Calculated properties

compound	space group	theory	cell volume [Å³]	number of formula units Z
Fe3GaSi2	P6/mmm	GGA-PBEsol	78.29	1